Computed values

1. Na₂LiIBr₆ (P1): r²SCAN+rVV10 average Bader volume per Na atom 10.2 Å³, average Bader volume per Li atom 3.9 Å³, average Bader volume per I atom 31.1 Å³, average Bader volume per Br atom 41.4 Å³
2. H<sub>2</sub>VO<sub>3</sub> (C2/c), spins antiparallel between neighbouring (001) planes: HSE06+D3(BJ) theoretical E<sub>g</sub> (direct) 3.504 eV, largest on-site spin moment 1.039 μ_B